Simulation summary

trigonal Al5BN6 [P31m, No. 157]; PBEsol; volume: 9.6 Å³/atom
α-PdCl2 [Pnnm]; HSE06; calculated least direct gap: 2.80 eV